{"compound": "tetragonal La₂MgSb₂", "space_group": "P4/mbm", "method": "r2SCAN+rVV10", "imaginary dielectric function ε_2 (interband only) at 3 eV": 16, "imaginary dielectric function ε_2 (interband only) at 5 eV": 8.9}
{"compound": "orthorhombic Ba₃Ag₉In₂", "space_group": "Immm", "method": "DFT (r2SCAN)", "imaginary dielectric function ε_2 (interband only) at 3 eV": 5.0, "imaginary dielectric function ε_2 (interband only) at 5 eV": 4.0}
{"compound": "orthorhombic BaCuMg₂Se₄", "space_group": "Cmcm", "method": "DFT (r2SCAN)", "imaginary dielectric function ε_2 (interband only) at 0.5 eV": 20, "imaginary dielectric function ε_2 (interband only) at 0.75 eV": 5.1, "imaginary dielectric function ε_2 (interband only) at 1 eV": 2.9, "imaginary dielectric function ε_2 (interband only) at 1.25 eV": 1.4, "imaginary dielectric function ε_2 (interband only) at 1.5 eV": 1.2, "imaginary dielectric function ε_2 (interband only) at 2 eV": 1.5}
{"compound": "cubic ScCoRhSn", "space_group": "F-43m", "method": "DFT (r2SCAN)", "imaginary dielectric function ε_2 (interband only) at 0.5 eV": 31, "imaginary dielectric function ε_2 (interband only) at 0.75 eV": 9.0, "imaginary dielectric function ε_2 (interband only) at 1 eV": 12, "imaginary dielectric function ε_2 (interband only) at 1.25 eV": 19, "imaginary dielectric function ε_2 (interband only) at 1.5 eV": 24, "imaginary dielectric function ε_2 (interband only) at 2 eV": 14}
{"compound": "hexagonal Zr₅Pb₃O", "space_group": "P6₃/mcm", "method": "DFT (r2SCAN)", "imaginary dielectric function ε_2 (interband only) at 3 eV": 14, "imaginary dielectric function ε_2 (interband only) at 5 eV": 11}
{"compound": "Hf4NbZn3", "space_group": "P4/mmm", "method": "DFT (r2SCAN)", "imaginary dielectric function ε_2 (interband only) at 0.5 eV": 48, "imaginary dielectric function ε_2 (interband only) at 0.75 eV": 36, "imaginary dielectric function ε_2 (interband only) at 1 eV": 28, "imaginary dielectric function ε_2 (interband only) at 1.25 eV": 30, "imaginary dielectric function ε_2 (interband only) at 1.5 eV": 22, "imaginary dielectric function ε_2 (interband only) at 2 eV": 22}
{"compound": "tetragonal La₂Au₄Al₃Sn", "space_group": "P-4m2", "method": "DFT (r2SCAN)", "imaginary dielectric function ε_2 (interband only) at 0.5 eV": 49, "imaginary dielectric function ε_2 (interband only) at 0.75 eV": 26, "imaginary dielectric function ε_2 (interband only) at 1 eV": 21, "imaginary dielectric function ε_2 (interband only) at 1.25 eV": 17, "imaginary dielectric function ε_2 (interband only) at 1.5 eV": 17, "imaginary dielectric function ε_2 (interband only) at 2 eV": 20}
{"compound": "Ca2Pd2Si", "space_group": "Fdd2", "method": "DFT (r2SCAN)", "imaginary dielectric function ε_2 (interband only) at 0.5 eV": 64, "imaginary dielectric function ε_2 (interband only) at 0.75 eV": 50, "imaginary dielectric function ε_2 (interband only) at 1 eV": 40, "imaginary dielectric function ε_2 (interband only) at 1.25 eV": 26, "imaginary dielectric function ε_2 (interband only) at 1.5 eV": 19, "imaginary dielectric function ε_2 (interband only) at 2 eV": 13}
{"compound": "orthorhombic La₃Rh₂Ge₇", "space_group": "Cmmm", "method": "DFT (r2SCAN)", "imaginary dielectric function ε_2 (interband only) at 0.5 eV": 59, "imaginary dielectric function ε_2 (interband only) at 0.75 eV": 38, "imaginary dielectric function ε_2 (interband only) at 1 eV": 31, "imaginary dielectric function ε_2 (interband only) at 1.25 eV": 23, "imaginary dielectric function ε_2 (interband only) at 1.5 eV": 25, "imaginary dielectric function ε_2 (interband only) at 2 eV": 21}
{"compound": "trigonal ordered SrIn₁.₅Al₀.₅", "space_group": "P3m1", "method": "DFT (r2SCAN)", "imaginary dielectric function ε_2 (interband only) at 3 eV": 14, "imaginary dielectric function ε_2 (interband only) at 5 eV": 3.3}
{"compound": "orthorhombic Ca₆Ag₅Ge", "space_group": "Cmmm", "method": "DFT (r2SCAN)", "imaginary dielectric function ε_2 (interband only) at 0.5 eV": 48, "imaginary dielectric function ε_2 (interband only) at 0.75 eV": 57, "imaginary dielectric function ε_2 (interband only) at 1 eV": 41, "imaginary dielectric function ε_2 (interband only) at 1.25 eV": 24, "imaginary dielectric function ε_2 (interband only) at 1.5 eV": 13, "imaginary dielectric function ε_2 (interband only) at 2 eV": 7.4}
{"compound": "tetragonal NbV₂W", "space_group": "P4/mmm", "method": "DFT (r2SCAN)", "imaginary dielectric function ε_2 (interband only) at 0.5 eV": 131, "imaginary dielectric function ε_2 (interband only) at 0.75 eV": 50, "imaginary dielectric function ε_2 (interband only) at 1 eV": 25, "imaginary dielectric function ε_2 (interband only) at 1.25 eV": 23, "imaginary dielectric function ε_2 (interband only) at 1.5 eV": 23, "imaginary dielectric function ε_2 (interband only) at 2 eV": 25}